DFT results

## AgInTe2 (I-42d)
MACE-MPA-0 (machine-learned potential) results
unit-cell volume (16 atoms): 561.4 Å³